Simulation summary

Q: What does r²SCAN give for In4Pt4Co4Zr3Hf (P-43m)?
A: The unit cell volume is 271.7 Å³ and the number of formula units Z is 1.

Task: estimate the r²SCAN+rVV10 result for La2SnO5 (P63/mmc).
Answer: unit cell volume (16 atoms) 269.1 Å³ and volume per atom 16.82 Å³

Q: What does GGA-PBEsol give for Ni2FeS4 (C2/m)?
A: The unit cell volume is 185.9 Å³ and the number of atoms in the cell is 14.

Task: estimate the r²SCAN result for Sn3AlTi2 (Amm2).
Answer: unit cell volume 236.4 Å³ and number of atoms in the cell 12

Q: What does r²SCAN give for RhVO4 (I41md)?
A: The unit cell volume is 242.9 Å³ and the number of formula units Z is 4.

Q: What does MACE-MPA-0 (machine-learned potential) give for ordered Hf0.5Ti0.5O2 (C2/m)?
A: The unit cell volume is 311.9 Å³, the number of atoms in the cell is 24 and the volume per atom is 13.00 Å³.

Q: What does PET-OMat-S+D3(BJ) (machine-learned potential) give for SnO2 (tin dioxide) (P42/nmc)?
A: The unit cell volume (6 atoms) is 69.95 Å³.

Task: estimate the GGA-PBE result for Ba3HfZr2O9 (P4/mmm).
Answer: unit cell volume (Z = 1) 224.9 Å³